compound; functional; remark; magnetic moment [μB/atom]
monoclinic wolframite-type copper tungstate; DFT (r2SCAN); not the ground state; 0.2